Simulation summary

With r2SCAN, we obtain for Ag4AuO4 (I4/m, No. 87) an ωp of 2.42 eV, a Fermi-surface rms average of vF of 2.60 ×10⁵ m/s, a ρ0 × λ of 23.2 ×10⁻¹⁶ Ω m², a lowest Drude plasma frequency of 1.42 eV, a maximum plasma frequency of 3.67 eV and a best-axis ρλ of 10.6 ×10⁻¹⁶ Ω m².
With r2SCAN, we obtain for LaFeBN (P4/nmm, No. 129) an ωp of 2.65 eV, a Fermi-surface rms average of vF of 3.52 ×10⁵ m/s, a ρ0 × λ of 25.4 ×10⁻¹⁶ Ω m², a lowest Drude plasma frequency of 1.57 eV, a maximum plasma frequency of 3.05 eV and a best-axis ρλ of 19.3 ×10⁻¹⁶ Ω m².
Calculations on Sr2La3Sn4 (P21/c, No. 14) with r2SCAN yield an ωp of 0.81 eV, a Fermi-surface rms average of vF of 1.62 ×10⁵ m/s, a ρ0 × λ of 138 ×10⁻¹⁶ Ω m², a lowest Drude plasma frequency of 0.62 eV, a maximum plasma frequency of 0.98 eV and a best-axis ρλ of 106 ×10⁻¹⁶ Ω m².
Calculations on Zr11Pt4Zn9 (Cmmm, No. 65) with r2SCAN yield an ωp of 2.52 eV, a Fermi-surface rms average of vF of 2.95 ×10⁵ m/s, a ρ0 × λ of 25.7 ×10⁻¹⁶ Ω m², a lowest Drude plasma frequency of 1.56 eV, a maximum plasma frequency of 3.65 eV and a best-axis ρλ of 14.1 ×10⁻¹⁶ Ω m².
With r2SCAN, we obtain for Nb3SiS6 (P6322, No. 182) an ωp of 2.63 eV, a Fermi-surface rms average of vF of 4.20 ×10⁵ m/s, a ρ0 × λ of 31.6 ×10⁻¹⁶ Ω m², a lowest Drude plasma frequency of 2.05 eV, a maximum plasma frequency of 2.88 eV and a best-axis ρλ of 25.7 ×10⁻¹⁶ Ω m².
With r2SCAN, we obtain for ScZrCS (P-6m2, No. 187) an ωp of 3.45 eV, a Fermi-surface rms average of vF of 3.83 ×10⁵ m/s, a ρ0 × λ of 16.5 ×10⁻¹⁶ Ω m², a lowest Drude plasma frequency of 1.32 eV, a maximum plasma frequency of 4.12 eV and a best-axis ρλ of 11.8 ×10⁻¹⁶ Ω m².
Calculations on La2Au3InGa4 (P-4m2, No. 115) with r2SCAN yield an ωp of 4.73 eV, a Fermi-surface rms average of vF of 7.12 ×10⁵ m/s, a ρ0 × λ of 16.4 ×10⁻¹⁶ Ω m², a lowest Drude plasma frequency of 3.35 eV, a maximum plasma frequency of 5.28 eV and a best-axis ρλ of 13.2 ×10⁻¹⁶ Ω m².
Calculations on AuSc7S5 (Cmcm) with r2SCAN yield an ωp of 2.94 eV, a Fermi-surface rms average of vF of 3.40 ×10⁵ m/s, a ρ0 × λ of 20.7 ×10⁻¹⁶ Ω m², a lowest Drude plasma frequency of 2.05 eV, a maximum plasma frequency of 3.72 eV and a best-axis ρλ of 13.7 ×10⁻¹⁶ Ω m².